Compound  Symmetry  Method  Result
CuCrV3O10  C2/m  PBE+U  cell volume V (60 atoms) 745.2 Å³
CsInCl3  I4/m  HSE06 hybrid DFT  unit cell volume (Z = 20) 3341 Å³; volume per atom 33.41 Å³
ZrNbSi  Ima2  PET-MAD-S 1.6 (machine-learned potential)  unit cell volume (12 atoms) 213.0 Å³; volume per atom 17.75 Å³
α-MoO3  -  r2SCAN+D4  cell volume V (Z = 4) 201.1 Å³
YNi2B2C  I4/mmm  PET-OMat-S (machine-learned potential)  volume of the unit cell (Z = 2) 130.3 Å³; volume per atom 10.86 Å³
ScHfPd6  P4/mmm  r2SCAN meta-GGA  unit cell volume 125.8 Å³; number of atoms in the cell 8
ScZrCu4Ga2  P-6m2  MACE-MPA-0 (machine-learned potential)  unit cell volume 125.0 Å³; number of formula units Z 1; volume per atom 15.63 Å³
CaPd2P2  I4/mmm  DFT (PBE)  volume of the conventional unit cell 171.2 Å³; number of atoms in the cell 10; volume per atom 17.12 Å³
TiMoN2  P-6m2  DFT (PBEsol)  volume of the conventional unit cell 38.60 Å³; number of atoms in the cell 4
cubic BaZrO3  Pm-3m  MACE-MPA-0 (machine-learned potential)  volume of the unit cell 77.11 Å³; number of atoms in the cell 5; volume per atom 15.42 Å³
HfTi3Ge2  Fmm2  r2SCAN meta-GGA  unit cell volume 407.1 Å³; number of formula units Z 4
NaMgAsO4  I-4  SevenNet-0 (machine-learned potential)  unit-cell volume (14 atoms) 222.4 Å³; volume per atom 15.89 Å³